[r2SCAN meta-GGA] PrKP4O12 [#15] (remark: 4f levels left out): ∂E_g/∂p = 133 meV/GPa, theoretical volume deformation potential of the band gap a_V = -3.86 eV, theoretical V(∂E_g^dir/∂V) = -3.86 eV, bulk modulus = 28.9 GPa